Simulation summary

Q: What does r²SCAN give for Sc6GeTe2S3 in C2?
A: The volume of the conventional unit cell (Z = 2) is 502.1 Å³.

Task: estimate the r²SCAN result for NaGdHgO3 in P21/m.
Answer: volume of the conventional unit cell 187.4 Å³ and number of atoms in the cell 12

Q: What does r2SCAN+rVV10 give for SnFe2I8 in C2/m, monoclinic?
A: The volume of the conventional unit cell (22 atoms) is 887.3 Å³.

Task: estimate the LDA result for Ge2Si3C3Sn2 in R3m.
Answer: volume of the conventional unit cell (hexagonal axes) 470.5 Å³, number of formula units Z 3 and volume per atom 15.68 Å³

Q: What does r2SCAN+rVV10 give for Sc3AsO6 in P-3m1, trigonal?
A: The volume of the conventional unit cell is 124.0 Å³ and the number of atoms in the cell is 10.

Q: What does MACE-MPA-0 (machine-learned potential) give for Al3LuO6 in R3, rhombohedral?
A: The volume of the conventional unit cell (hexagonal axes, Z = 3) is 292.5 Å³.

Task: estimate the r²SCAN result for Na3H3O2 in C2, monoclinic.
Answer: volume of the conventional unit cell (Z = 2) 172.0 Å³

Q: What does r2SCAN+D3(BJ)-ATM give for NbOIBr in P1, triclinic?
A: The volume of the conventional unit cell (Z = 2) is 206.6 Å³.

Task: estimate the r2SCAN+rVV10 result for Sn4CdK2 in Imm2, orthorhombic.
Answer: volume of the conventional unit cell (14 atoms) 549.8 Å³ and volume per atom 39.27 Å³

Q: What does PET-OMAD-S (machine-learned potential) give for TaSn2ScO6 in Amm2, orthorhombic?
A: The volume of the conventional unit cell is 271.4 Å³ and the number of atoms in the cell is 20.

Q: What does PET-OMat-S (machine-learned potential) give for V2NbTaO10 in Amm2, orthorhombic?
A: The volume of the conventional unit cell is 452.7 Å³, the number of formula units Z is 2 and the volume per atom is 16.17 Å³.

Q: What does r2SCAN+U+rVV10 give for InMnKBr4 in P2_1/m, monoclinic?
A: The volume of the conventional unit cell is 461.6 Å³, the number of atoms in the cell is 14 and the volume per atom is 32.97 Å³.

Task: estimate the r2SCAN+D3(BJ) result for PbSrCl6 in R-3m, rhombohedral.
Answer: volume of the conventional unit cell (hexagonal axes) 822.0 Å³ and number of formula units Z 3

Q: What does rev-vdW-DF2 give for TaHfSe4 in P-3m1, trigonal?
A: The volume of the conventional unit cell is 139.3 Å³, the number of formula units Z is 1 and the volume per atom is 23.21 Å³.

Task: estimate the GGA-PBE result for TaTiPb2O6 in P4/mmm, tetragonal.
Answer: volume of the conventional unit cell (10 atoms) 131.3 Å³ and volume per atom 13.13 Å³

Task: estimate the rSCAN result for zinc-blende GeC.
Answer: volume of the conventional unit cell 95.45 Å³ and number of formula units Z 4

Task: estimate the GGA-PBEsol result for Pt4GeSi3 in Pm, monoclinic.
Answer: volume of the conventional unit cell 121.9 Å³ and number of formula units Z 1

Q: What does CHGNet 0.3.0 (machine-learned potential) give for BiScO3 in Pnma?
A: The volume of the conventional unit cell is 268.2 Å³ and the number of atoms in the cell is 20.

Q: What does GGA-PBEsol give for Heusler Ru2TaAl in Fm-3m, cubic?
A: The volume of the conventional unit cell is 229.4 Å³ and the number of formula units Z is 4.

Q: What does HSE06+D3 give for SbAsSe3 in Pnma?
A: The volume of the conventional unit cell (20 atoms) is 482.6 Å³.

Task: estimate the GGA-PBEsol result for Pb2Sr2SiGe in Imma, orthorhombic.
Answer: volume of the conventional unit cell 706.6 Å³ and number of formula units Z 4

Task: estimate the GGA-PBEsol result for BiLaRb2S4 in P2/m, monoclinic.
Answer: volume of the conventional unit cell (Z = 1) 230.9 Å³ and volume per atom 28.86 Å³

Task: estimate the SCAN result for LuB2C2 in P4/mbm.
Answer: volume of the conventional unit cell (Z = 2) 96.17 Å³

Q: What does r²SCAN give for RhAg2Ir4 in Cmcm, orthorhombic?
A: The volume of the conventional unit cell (Z = 4) is 420.0 Å³ and the volume per atom is 15.00 Å³.